DFT results

orthorhombic YTe5 in Cmcm, orthorhombic / r2SCAN+rVV10 / average in-plane plasma frequency 6.96 eV